Simulation summary

Rb3Ca4F12 (#204)
functional: r2SCAN
magnetisation μ_0M: 0.033 T
degree of spin polarisation at the Fermi energy: -99 %

Ti3Mn5P4 (#6)
functional: r2SCAN
magnetisation μ_0M: 0.24 T
degree of spin polarisation at the Fermi energy: -3 %

Fe12NiGe3 (#221)
functional: r2SCAN
magnetisation μ_0M: 1.91 T
degree of spin polarisation at the Fermi energy: -46 %

Rb3Eu(BO3)2 (#58)
functional: r2SCAN
magnetisation μ_0M: 0.36 T

Ba2CaMnFe2F14 (C2/c)
functional: r²SCAN+U
magnetisation μ_0M: 0.21 T

TaCoNiIr (#47)
functional: r2SCAN
magnetisation μ_0M: 0.20 T
degree of spin polarisation at the Fermi energy: -55 %

Cs2Pu3RuO12 (#2)
functional: r²SCAN+U
magnetisation μ_0M: 0.36 T

UP2Se6 (#84)
functional: r²SCAN+rVV10
magnetisation μ_0M: 0.092 T

Na3CrV3S8 (R3m)
functional: r2SCAN
magnetisation μ_0M: 0.33 T
degree of spin polarisation at the Fermi energy: 100 %

NiPtF2 (#166)
functional: r²SCAN+rVV10
magnetisation μ_0M: 0.51 T
degree of spin polarisation at the Fermi energy: -61 %

VFeRuPt (Pmmm)
functional: r2SCAN
magnetisation μ_0M: 0.53 T
degree of spin polarisation at the Fermi energy: -55 %

KCaPuBr6 (#163)
functional: r²SCAN+U
magnetisation μ_0M: 0.17 T

PbFe3O(PO4)3 (P21/m)
functional: r²SCAN+U
magnetisation μ_0M: 0.23 T

Ba2PaO4 (#55)
functional: r2SCAN
magnetisation μ_0M: 0.089 T
degree of spin polarisation at the Fermi energy: 100 %

MnNi5Pt6 (#65)
functional: r2SCAN
magnetisation μ_0M: 0.77 T
degree of spin polarisation at the Fermi energy: -57 %

Y3FeZn (#12)
functional: r2SCAN
magnetisation μ_0M: 0.061 T
degree of spin polarisation at the Fermi energy: -11 %

Cs4AmO6 (#167)
functional: r2SCAN
magnetisation μ_0M: 0.044 T

RhPt2 (#63)
functional: r2SCAN
magnetisation μ_0M: 0.44 T
degree of spin polarisation at the Fermi energy: 10 %

Cu2(HF)2(HF2)F2 (#15)
functional: r2SCAN
magnetisation μ_0M: 0.091 T

Ba4CrTa3O12 (Im-3m)
functional: r²SCAN+U
magnetisation μ_0M: 0.043 T
degree of spin polarisation at the Fermi energy: -94 %

Ni3Cr2V(PO4)6 (#146)
functional: r²SCAN+U
magnetisation μ_0M: 0.084 T
degree of spin polarisation at the Fermi energy: 100 %

Rb3CeSc2Se6 (#12)
functional: r²SCAN+rVV10
magnetisation μ_0M: 0.033 T

YTi3Fe8 (#160)
functional: r2SCAN
magnetisation μ_0M: 0.93 T
degree of spin polarisation at the Fermi energy: -20 %

CaVF4 (#109)
functional: r²SCAN+U
magnetisation μ_0M: 0.41 T

AcMgPuO6 (#149)
functional: r2SCAN
magnetisation μ_0M: 0.086 T

PbBi6O12 (#148)
functional: r2SCAN
magnetisation μ_0M: 0.077 T
degree of spin polarisation at the Fermi energy: -66 %

LiPu4F10 (#2)
functional: r²SCAN+U
magnetisation μ_0M: 1.13 T
degree of spin polarisation at the Fermi energy: 100 %

TlMgPuBr6 (#163)
functional: r²SCAN+U
magnetisation μ_0M: 0.18 T

Ca6PuO8 (#225)
functional: r²SCAN+U
magnetisation μ_0M: 0.21 T

EuAsO2Cl (P21/m)
functional: r2SCAN
magnetisation μ_0M: 0.83 T

Rb3Pa3US8 (#166)
functional: r²SCAN+rVV10
magnetisation μ_0M: 0.21 T
degree of spin polarisation at the Fermi energy: 100 %

Na3CoMn3S8 (#166)
functional: r2SCAN
magnetisation μ_0M: 0.15 T
degree of spin polarisation at the Fermi energy: 32 %